DFT results

We ran r2SCAN+rVV10 on amorphous Ta52Si28Hf20 oxide (remark: a learned potential made the glass) and found that its phonon entropy S_ph (T = 300 K) is 2.27 k_B per atom and its zero-point energy is 79.6 meV/atom. When Ta3S5 in P1 is calculated with r2SCAN meta-GGA, the energy above hull (E_hull) is 0.0 meV/atom, the atomisation energy per atom is 6.07 eV per atom, the DOS at the Fermi level is 0.05 per eV per atom, the bare electronic specific heat coefficient γ is 0.88 mJ/(mol K²), the ρ is 8.05 g/cm3 and the formation energy with SOC is -1.235 eV per atom. We ran r2SCAN meta-GGA on In4Sn in C2/m and found that its atomisation energy per atom is 2.52 eV per atom, its DOS at the Fermi level is 0.44 per eV per atom, its bare electronic specific heat coefficient γ is 5.15 mJ/(mol K²), its ρ is 7.23 g/cm3 and its formation energy with SOC is 0.048 eV per atom. When Al3 Au1 Ge2 Sr3 in P-62m is calculated with r2SCAN meta-GGA, the energy above hull (E_hull) is 62 meV/atom, the atomisation energy per atom is 3.60 eV per atom, the DOS at the Fermi level is 0.17 per eV per atom, the bare electronic specific heat coefficient γ is 3.69 mJ/(mol K²), the ρ is 5.41 g/cm3 and the formation energy with SOC is -0.570 eV per atom.